Calculated properties

r2SCAN+rVV10 run on barium phosphide(332) slab (space group Ia-3), 2 Ba (out of Ba5P2) termination above Ba, half a plane of P, Ba, 2 P and Ba, from the bulk band edges finished: surface ionization potential (IP) = 2.76 eV
r2SCAN+rVV10 run on Tl3ScIn2Se6 (space group C2/m), (001) surface finished: surface ionization potential (IP) = 4.19 eV